DFT results

1. Ru15PbC64O64 in C2/m, No. 12: r²SCAN+rVV10 D_calc 2.61 g/cm³, decomposition energy (negative if stable) 273 meV atom⁻¹, cohesive energy 6.07 eV/atom
2. Y2FeRuO7 in Imma: r²SCAN+U D_calc 5.70 g/cm³, electronic DOS g(EF) 0.008 per eV per atom
3. Ge4Zn2O4Br3Cl in P1, No. 1: r²SCAN+rVV10 D_calc 4.900 g/cm³, average nearest-neighbor distance 2.145 Å, a 6.093 Å, lattice constant b 6.725 Å, c-axis length 6.992 Å, mean interatomic distance between chlorine and its 2 nearest neighbouring atoms 2.439 Å
4. non-crystalline Hf<sub>0.66</sub>Ba<sub>0.18</sub>Al<sub>0.16</sub>O<sub>1.74</sub>: r²SCAN+rVV10 (remark: a learned potential made the glass) material density 7.701 g/cm³, Young modulus 112.590 GPa, ⟨CN_cation⟩ 6.243, average bond length 2.234 Å, E_form -3.590 eV/atom
5. MnMgF6 in R-3, No. 148: r²SCAN D_calc 3.42 g/cm³, decomposition energy (negative if stable) -81 meV atom⁻¹, cohesive energy 4.40 eV/atom [measured: density = 3.39 g/cm³ (LiSbF6 type, X-ray density)]
6. In3PtK in P4/nmm, No. 129: r²SCAN+rVV10 D_calc 5.86 g/cm³, cohesive energy 3.30 eV/atom, electronic DOS g(EF) 0.46 per eV per atom
7. ThNa2As2 in P-3m1, No. 164: HSE D_calc 5.399 g/cm³, average nearest-neighbor distance 2.919 Å, a 4.474 Å, c-axis length 7.592 Å, average of the 7 shortest interatomic distances from the As site 2.986 Å
8. ordered Al0.5Ga0.5Br3 in Fm-3m, No. 225: r²SCAN D_calc 3.667 g/cm³, average nearest-neighbor distance 2.518 Å, a 10.14 Å, average of the 6 shortest interatomic distances from the Al site 2.512 Å
9. C10H9Cl2HgN3 in P-1: r²SCAN+rVV10 D_calc 2.63 g/cm³
10. SrMnO3 in R-3c: HSE (remark: not the ground state) D_calc 5.823 g/cm³, average nearest-neighbor distance 2.036 Å, a 5.359 Å, c-axis length 13.11 Å, average of the 6 shortest interatomic distances from the Mn site 1.896 Å
11. PtTmGe2 in Immm, No. 71: r²SCAN D_calc 11.20 g/cm³, electronic DOS g(EF) 0.26 per eV per atom
12. Sr4InBi in Pmmn: r²SCAN D_calc 4.96 g/cm³
13. glassy Si32.8Sr6.6Mg2.1O26.9N31.6: r²SCAN+rVV10 (remark: a learned potential made the glass) material density 3.08 g/cm³
14. Bi4Sn2Cu2Sr in P21/m, No. 11: r²SCAN D_calc 8.31 g/cm³, decomposition energy (negative if stable) 43 meV atom⁻¹, cohesive energy 3.00 eV/atom, electronic DOS g(EF) 0.29 per eV per atom
15. TcVN4H4 in Pbcm, No. 57: r²SCAN+rVV10 D_calc 4.58 g/cm³, decomposition energy (negative if stable) -18 meV atom⁻¹, cohesive energy 4.56 eV/atom
16. TiVO4 in P-421m: r²SCAN+U D_calc 4.45 g/cm³, decomposition energy (negative if stable) 20 meV atom⁻¹